Calculated properties

Compound & Space group & Method & Result \\
\hline
YbCuAl2 & R-3m, no. 166 & DFT-r2SCAN & isochoric heat capacity (50 K) 29.2 J/(mol K); isochoric heat capacity (100 K) 59.6 J/(mol K); isochoric heat capacity (200 K) 84.8 J/(mol K); isochoric heat capacity (298 K) 92.4 J/(mol K); isochoric heat capacity (600 K) 98.0 J/(mol K); isochoric heat capacity (1000 K) 99.2 J/(mol K) \\
La2Ag5Ga3 & Ibam & DFT-r2SCAN & energy above hull 84 meV/atom; cohesive energy 3.42 eV/atom; states at Fermi level 0.61 per eV per atom; unenhanced Sommerfeld coefficient 14.5 mJ/(mol K²); density 7.92 g/cm³ \\